Calculations on Ga2Ir3S2 (R-3m) with DFT (r2SCAN) yield an energy above hull of 150 meV/atom, a cohesive energy of 5.05 eV/atom, a states at Fermi level of 0.50 per eV per atom, an unenhanced Sommerfeld coefficient of 8.33 mJ/(mol K²), a density of 11.47 g/cm³ and a formation energy with spin-orbit coupling of -0.323 eV/atom.

With DFT (r2SCAN), we obtain for Cu2NiSiSe4 (Fmm2) an energy above hull of 39 meV/atom, a cohesive energy of 3.75 eV/atom, a states at Fermi level of 0.20 per eV per atom, an unenhanced Sommerfeld coefficient of 3.84 mJ/(mol K²) and a density of 5.36 g/cm³.

Calculations on MoSc2B6 (P6/mmm) with DFT (r2SCAN) yield a lowest optical phonon at the zone centre (negative if imaginary) of 254.1 cm⁻¹, a mean linear thermal expansion coefficient at 300 K of 5.468 10⁻⁶/K, a mean Grüneisen parameter at 300 K of 1.392, a heat capacity at constant pressure at 300 K of 139.95 J/(mol K) and an entropy at 298.15 K of 98.10 J/(mol K).

Calculations on In4Ga5Bi (Pmmn) with DFT (r2SCAN) yield an energy above hull of 97 meV/atom, a cohesive energy of 2.53 eV/atom, a states at Fermi level of 0.36 per eV per atom, an unenhanced Sommerfeld coefficient of 8.6 mJ/(mol K²), a density of 7.14 g/cm³ and a formation energy with spin-orbit coupling of 0.078 eV/atom.

With DFT (r2SCAN), we obtain for MoW4Ta2 (R-3m) an energy above hull of 0.0 meV/atom, a cohesive energy of 7.76 eV/atom, a states at Fermi level of 0.37 per eV per atom, an unenhanced Sommerfeld coefficient of 6.09 mJ/(mol K²), a density of 17.29 g/cm³ and a formation energy with spin-orbit coupling of -0.126 eV/atom.

With PBEsol+DMFT, we obtain for NiFeZr4As2 (Pm) an electronic heat capacity coefficient γ of 16.784 mJ/(mol K²).

Calculations on Tl3Cr2VSe6 (C2/m) with DFT (r2SCAN) yield an energy above hull of 19 meV/atom, a cohesive energy of 3.49 eV/atom, a states at Fermi level of 0.24 per eV per atom, an unenhanced Sommerfeld coefficient of 6.8 mJ/(mol K²), a density of 7.27 g/cm³ and a formation energy with spin-orbit coupling of -0.699 eV/atom.

With DFT (r2SCAN), we obtain for Ga6RuLa (P4/mmm) an energy above hull of 75 meV/atom, a cohesive energy of 3.87 eV/atom, a states at Fermi level of 0.41 per eV per atom, an unenhanced Sommerfeld coefficient of 7.84 mJ/(mol K²) and a density of 7.26 g/cm³.

With PBEsol+DMFT, we obtain for Ni4Pt2Co (C2/m) an electronic heat capacity coefficient γ of 106.40 mJ/(mol K²).

With DFT (r2SCAN), we obtain for PbMgNa2 (P6_3/mmc) a vibrational entropy (50 K) of 26.4 J/(mol K), a vibrational entropy (100 K) of 68.0 J/(mol K), a vibrational entropy (200 K) of 126.8 J/(mol K), a vibrational entropy (298 K) of 164.4 J/(mol K), a vibrational entropy (600 K) of 232.8 J/(mol K) and a vibrational entropy (1000 K) of 283.6 J/(mol K).

Calculations on Ta6FeRu5 (Immm) with DFT (r2SCAN) yield an energy above hull of 51 meV/atom, a cohesive energy of 7.32 eV/atom, a states at Fermi level of 0.74 per eV per atom, an unenhanced Sommerfeld coefficient of 20.9 mJ/(mol K²), a density of 14.68 g/cm³ and a formation energy with spin-orbit coupling of -0.337 eV/atom.

Calculations on Rh4Ba3Si16 (I4/mmm) with DFT (r2SCAN) yield an energy above hull of 96 meV/atom, a cohesive energy of 4.84 eV/atom, a states at Fermi level of 0.43 per eV per atom, an unenhanced Sommerfeld coefficient of 23.2 mJ/(mol K²) and a density of 4.94 g/cm³.

Calculations on Sc2YCa (P4mm) with DFT (r2SCAN) yield an energy above hull of 105 meV/atom, a cohesive energy of 3.46 eV/atom, a states at Fermi level of 0.44 per eV per atom, an unenhanced Sommerfeld coefficient of 4.16 mJ/(mol K²) and a density of 2.91 g/cm³.

With r2SCAN, harmonic, we obtain for BaZn2As2O8 (R-3) a ratio of the lowest phonon gap's upper edge to its lower (1 if there is no gap) by r2SCAN of 1.09, a zero-point energy by r2SCAN of 66.8 meV per atom and a vibrational entropy at 298 K by r2SCAN of 285 J/(mol K).

With DFT-PBEsol, we obtain for ordered Ga0.5Al0.5Sb (Pmm2) a lowest optical phonon at the zone centre (negative if imaginary) of 44.74 cm⁻¹, a mean linear thermal expansion coefficient at 300 K of 4.716 10⁻⁶/K, a mean Grüneisen parameter at 300 K of 0.561, a heat capacity at constant pressure at 300 K of 46.66 J/(mol K) and an entropy at 298.15 K of 72.72 J/(mol K).

Calculations on VS (I4_1md) (in the NbS lattice) with PBEsol+DMFT yield an electronic heat capacity coefficient γ of 12.566 mJ/(mol K²).

With a learned potential, harmonic, at constant volume, on a structure that the potential relaxed and DFT didn't, we obtain for Nb2GeSi2As (P4mm) a harmonic heat capacity at 298 K by a learned potential of 132.0 J/(mol K).

Calculations on Zr5Ge3O (P6_3/mcm) with DFT (r2SCAN) yield an energy above hull of 0.0 meV/atom, a cohesive energy of 6.16 eV/atom, a states at Fermi level of 0.46 per eV per atom, an unenhanced Sommerfeld coefficient of 9.81 mJ/(mol K²) and a density of 7.35 g/cm³.

With DFT (r2SCAN), we obtain for Ag2ZrMg (P4/mmm) an energy above hull of 61 meV/atom, a cohesive energy of 3.39 eV/atom, a states at Fermi level of 0.56 per eV per atom, an unenhanced Sommerfeld coefficient of 5.28 mJ/(mol K²) and a density of 7.22 g/cm³.

Calculations on InTeS (Cmcm) with r2SCAN+rVV10 yield an energy above hull of 84 meV/atom, a cohesive energy of 3.21 eV/atom, a states at Fermi level of 0.16 per eV per atom, an unenhanced Sommerfeld coefficient of 1.11 mJ/(mol K²), a density of 5.81 g/cm³ and a formation energy with spin-orbit coupling of -0.466 eV/atom.

Calculations on TaCs3S4 (Pnma) with r2SCAN+rVV10 yield an isochoric heat capacity (50 K) of 100.0 J/(mol K), an isochoric heat capacity (100 K) of 143.2 J/(mol K), an isochoric heat capacity (200 K) of 174.4 J/(mol K), an isochoric heat capacity (298 K) of 186.4 J/(mol K), an isochoric heat capacity (600 K) of 196.0 J/(mol K) and an isochoric heat capacity (1000 K) of 198.4 J/(mol K).

With DFT-PBEsol, we obtain for ScAlN2 (Cmmm) a lowest optical phonon at the zone centre (negative if imaginary) of 149.7 cm⁻¹, a mean linear thermal expansion coefficient at 300 K of 10.28 10⁻⁶/K, a mean Grüneisen parameter at 300 K of 2.273, a heat capacity at constant pressure at 300 K of 74.64 J/(mol K) and an entropy at 298.15 K of 59.56 J/(mol K).

Calculations on Ru7Ta (P-6m2) with DFT (r2SCAN) yield a vibrational entropy (50 K) of 13.6 J/(mol K), a vibrational entropy (100 K) of 68.8 J/(mol K), a vibrational entropy (200 K) of 173.6 J/(mol K), a vibrational entropy (298 K) of 245.6 J/(mol K), a vibrational entropy (600 K) of 380.8 J/(mol K) and a vibrational entropy (1000 K) of 481.6 J/(mol K).

Calculations on Pd3AgSe6 (P2_1/m) with DFT (r2SCAN) yield an energy above hull of 62 meV/atom, a cohesive energy of 3.28 eV/atom, a states at Fermi level of 0.25 per eV per atom, an unenhanced Sommerfeld coefficient of 5.8 mJ/(mol K²) and a density of 6.70 g/cm³.

Calculations on Bi2Ni3S2 (R-3m) with DFT (r2SCAN) yield an energy above hull of 57 meV/atom, a cohesive energy of 3.75 eV/atom, a states at Fermi level of 0.41 per eV per atom, an unenhanced Sommerfeld coefficient of 6.79 mJ/(mol K²), a density of 8.68 g/cm³ and a formation energy with spin-orbit coupling of -0.230 eV/atom. When Bi2Ni3S2 (parkerite, Pmc21) is measured, the density is 8.4 g/cm³.

With PBEsol+DMFT, we obtain for IrRu2Hf3 (P4/mmm) an electronic heat capacity coefficient γ of 7.020 mJ/(mol K²).

Calculations on CsPO2N2H4 (P43212) with DFT (r2SCAN) yield an isochoric heat capacity (50 K) of 40 J/(mol K), an isochoric heat capacity (100 K) of 66 J/(mol K), an isochoric heat capacity (200 K) of 99 J/(mol K), an isochoric heat capacity (298 K) of 127 J/(mol K), an isochoric heat capacity (600 K) of 176 J/(mol K) and an isochoric heat capacity (1000 K) of 204 J/(mol K).

With DFT (r2SCAN), we obtain for Ti2Pr2O5S2 (I4/mmm) a vibrational entropy (50 K) of 14 J/(mol K), a vibrational entropy (100 K) of 59 J/(mol K), a vibrational entropy (200 K) of 161 J/(mol K), a vibrational entropy (298 K) of 244 J/(mol K), a vibrational entropy (600 K) of 416 J/(mol K) and a vibrational entropy (1000 K) of 551 J/(mol K).

With DFT (r2SCAN), we obtain for Sr3Ga2Al3 (P63/mmc) an energy above hull of 0.0 meV/atom, a cohesive energy of 3.16 eV/atom, a states at Fermi level of 0.38 per eV per atom, an unenhanced Sommerfeld coefficient of 7.20 mJ/(mol K²) and a density of 3.95 g/cm³.

With r2SCAN, harmonic, we obtain for ordered Cs0.5Rb0.5Bi (P2_12_12_1) a ratio of the lowest phonon gap's upper edge to its lower (1 if there is no gap) by r2SCAN of 1.15, a zero-point energy by r2SCAN of 10.8 meV per atom and a vibrational entropy at 298 K by r2SCAN of 120.2 J/(mol K).

Calculations on Fe3B (I-42m) (-1.5% biaxial strain in the (001) plane) with PBEsol+DMFT yield an electronic heat capacity coefficient γ of 37.840 mJ/(mol K²).

With DFT (r2SCAN), we obtain for Sn2Nb4C (Pbam) an energy above hull of 47 meV/atom, a cohesive energy of 6.01 eV/atom, a states at Fermi level of 0.48 per eV per atom, an unenhanced Sommerfeld coefficient of 7.98 mJ/(mol K²), a density of 8.28 g/cm³ and a formation energy with spin-orbit coupling of -0.321 eV/atom.